DFT results

Ba<sub>2</sub>Sr<sub>3</sub>Al<sub>5</sub>Sn in P-6m2, #187 by r2SCAN meta-GGA -> interband part of Im ε(ω) at a photon energy of 0.5 eV 13, interband part of Im ε(ω) at a photon energy of 0.75 eV 18, interband part of Im ε(ω) at a photon energy of 1 eV 24, interband part of Im ε(ω) at a photon energy of 1.25 eV 21, interband part of Im ε(ω) at a photon energy of 1.5 eV 24, interband part of Im ε(ω) at a photon energy of 2 eV 20
Ti<sub>6</sub>P<sub>2</sub>O in C2/m, #12 by r2SCAN meta-GGA -> interband part of Im ε(ω) at a photon energy of 0.5 eV 72, interband part of Im ε(ω) at a photon energy of 0.75 eV 47, interband part of Im ε(ω) at a photon energy of 1 eV 33, interband part of Im ε(ω) at a photon energy of 1.25 eV 28, interband part of Im ε(ω) at a photon energy of 1.5 eV 25, interband part of Im ε(ω) at a photon energy of 2 eV 24
SrRh<sub>2</sub> in P6<sub>3</sub>/mmc, #194 by r2SCAN meta-GGA -> interband part of Im ε(ω) at a photon energy of 3 eV 13, interband part of Im ε(ω) at a photon energy of 5 eV 5.6
Pd5GaSi in P4/mmm by r2SCAN meta-GGA -> interband part of Im ε(ω) at a photon energy of 0.5 eV 17, interband part of Im ε(ω) at a photon energy of 0.75 eV 22, interband part of Im ε(ω) at a photon energy of 1 eV 31, interband part of Im ε(ω) at a photon energy of 1.25 eV 32, interband part of Im ε(ω) at a photon energy of 1.5 eV 25, interband part of Im ε(ω) at a photon energy of 2 eV 28
La7GeBi2N2 in I4/mmm by r2SCAN+rVV10 -> interband part of Im ε(ω) at a photon energy of 3 eV 11, interband part of Im ε(ω) at a photon energy of 5 eV 8.6
La<sub>2</sub>MgCu<sub>3</sub>Ge<sub>4</sub> in P-4m2, #115 by r2SCAN meta-GGA -> interband part of Im ε(ω) at a photon energy of 3 eV 15, interband part of Im ε(ω) at a photon energy of 5 eV 8.0
Pd<sub>5</sub>Au<sub>4</sub>Zn in P4/mmm, #123 by r2SCAN meta-GGA -> interband part of Im ε(ω) at a photon energy of 3 eV 10, interband part of Im ε(ω) at a photon energy of 5 eV 5.1
NbCr<sub>2</sub>P in Cmcm, #63 by r2SCAN meta-GGA -> interband part of Im ε(ω) at a photon energy of 0.5 eV 90, interband part of Im ε(ω) at a photon energy of 0.75 eV 57, interband part of Im ε(ω) at a photon energy of 1 eV 42, interband part of Im ε(ω) at a photon energy of 1.25 eV 41, interband part of Im ε(ω) at a photon energy of 1.5 eV 24, interband part of Im ε(ω) at a photon energy of 2 eV 24
Zn<sub>5</sub>Al in Amm2, #38 by r2SCAN meta-GGA -> interband part of Im ε(ω) at a photon energy of 3 eV 11, interband part of Im ε(ω) at a photon energy of 5 eV 1.5
Ti<sub>3</sub>TaMo<sub>8</sub> in Immm, #71 by r2SCAN meta-GGA -> interband part of Im ε(ω) at a photon energy of 3 eV 21, interband part of Im ε(ω) at a photon energy of 5 eV 17
La3Ni3Ge2 in Cmcm by r2SCAN meta-GGA -> interband part of Im ε(ω) at a photon energy of 0.5 eV 61, interband part of Im ε(ω) at a photon energy of 0.75 eV 54, interband part of Im ε(ω) at a photon energy of 1 eV 32, interband part of Im ε(ω) at a photon energy of 1.25 eV 28, interband part of Im ε(ω) at a photon energy of 1.5 eV 22, interband part of Im ε(ω) at a photon energy of 2 eV 17
Y<sub>5</sub>Ru<sub>3</sub>Ga<sub>2</sub> in I2<sub>1</sub>3, #199 by r2SCAN meta-GGA -> interband part of Im ε(ω) at a photon energy of 0.5 eV 45, interband part of Im ε(ω) at a photon energy of 0.75 eV 32, interband part of Im ε(ω) at a photon energy of 1 eV 29, interband part of Im ε(ω) at a photon energy of 1.25 eV 25, interband part of Im ε(ω) at a photon energy of 1.5 eV 22, interband part of Im ε(ω) at a photon energy of 2 eV 22
chromium arsenide (CrAs) in P6<sub>3</sub>/mmc, #194 by r2SCAN meta-GGA -> interband part of Im ε(ω) at a photon energy of 0.5 eV 22, interband part of Im ε(ω) at a photon energy of 0.75 eV 33, interband part of Im ε(ω) at a photon energy of 1 eV 19, interband part of Im ε(ω) at a photon energy of 1.25 eV 14, interband part of Im ε(ω) at a photon energy of 1.5 eV 11, interband part of Im ε(ω) at a photon energy of 2 eV 12
Pt<sub>4</sub>GaSi in P4/mmm, #123 by r2SCAN meta-GGA -> interband part of Im ε(ω) at a photon energy of 3 eV 11, interband part of Im ε(ω) at a photon energy of 5 eV 7.1
Ti<sub>2</sub>Ga<sub>2</sub>Al in Cmc2<sub>1</sub>, #36 by r2SCAN meta-GGA -> interband part of Im ε(ω) at a photon energy of 3 eV 14, interband part of Im ε(ω) at a photon energy of 5 eV 15
La<sub>3</sub>Sb<sub>2</sub>As in Immm, #71 by r2SCAN+rVV10 -> interband part of Im ε(ω) at a photon energy of 0.5 eV 7.9, interband part of Im ε(ω) at a photon energy of 0.75 eV 11, interband part of Im ε(ω) at a photon energy of 1 eV 11, interband part of Im ε(ω) at a photon energy of 1.25 eV 11, interband part of Im ε(ω) at a photon energy of 1.5 eV 11, interband part of Im ε(ω) at a photon energy of 2 eV 8.8